Task: estimate the r²SCAN result for KCd(NO2)3 (space group R3) (remark: signs depend on the cell's orientation).
Answer: r33 Pockels coefficient 2.58 pm/V, r13 Pockels coefficient 2.33 pm/V, r51 Pockels coefficient 1.40 pm/V, r41 Pockels coefficient -1.37 pm/V, r22 Pockels coefficient -0.62 pm/V and r11 Pockels coefficient -0.30 pm/V